According to r2SCAN+rVV10, Na3TaCl2F6 (P21) has a volume of the unit cell (24 atoms) of 407.5 Å³ and a volume per atom of 16.98 Å³.
According to r2SCAN+rVV10, Rb$_{2}$KAlAs$_{2}$ (#72) has a cell volume V (24 atoms) of 766.3 Å³.
According to PBEsol, CoAgCuAl (I-4m2) has a cell volume (Z = 2) of 104.2 Å³ and a volume per atom of 13.02 Å³.
According to EAM (force field), Ta$_{11}$W (#65) has a unit cell volume of 426.9 Å³ and a number of atoms in the cell of 24.
At the PW91 level, stishovite (silica) (#136) shows a cell volume V of 47.78 Å³ and a number of formula units Z of 2.
At the PET-MAD-S 1.6 (machine-learned potential) level, MgZnO$_{2}$ (#31) shows a conventional cell volume of 189.1 Å³ and a number of formula units Z of 4.
According to r²SCAN, MgTaOs$_{2}$ (#225) has a volume of the conventional unit cell of 244.8 Å³ and a number of formula units Z of 4.
At the r2SCAN+U level, Li$_{5}$Cr$_{2}$V$_{3}$O$_{10}$ (#2) shows a unit-cell volume (Z = 1) of 176.8 Å³.
At the PBE+U level, LiCoSnO$_{4}$ (#74) shows a volume of the conventional unit cell of 308.8 Å³, a number of formula units Z of 4 and a volume per atom of 11.03 Å³.
According to r2SCAN+rVV10, CaLa2Se4 (P4/mmm) has a conventional cell volume (Z = 1) of 216.5 Å³.
At the SevenNet-l3i5 (machine-learned potential) level, PtAl (#123) shows a cell volume V (2 atoms) of 29.49 Å³ and a volume per atom of 14.74 Å³.
At the HSE06+D3(BJ) level, Sn5PbAs6 (Cm) shows a volume of the conventional unit cell (Z = 2) of 626.8 Å³ and a volume per atom of 26.12 Å³.
At the LDA level, ordered AlSe$_{0.75}$S$_{0.25}$ (#8) shows a unit-cell volume of 371.5 Å³, a number of atoms in the cell of 16 and a volume per atom of 23.22 Å³.
According to MACE-MPA-0 (machine-learned potential), GdScO2 (R-3m) has a cell volume V (hexagonal axes) of 214.2 Å³ and a number of atoms in the cell of 12.
According to PBEsol, MgHg$_{2}$Zn$_{3}$Te$_{6}$ (#156) has a unit cell volume of 371.4 Å³ and a number of atoms in the cell of 12.
At the r²SCAN level, InIr(BO$_{3}$)$_{2}$ (#148) shows a volume of the unit cell (hexagonal axes, Z = 3) of 296.4 Å³ and a volume per atom of 9.880 Å³.